At the r2SCAN+rVV10 level, Sr3SiAs4 (space group Pnma) shows an energy above hull of 47 meV/atom, a cohesive energy of 3.89 eV/atom and a density of 4.62 g/cm³.

According to r2SCAN, orthorhombic Pt₄AlSnGe₂ (010) (space group No. 36) has a surface energy of 1.26 J/m².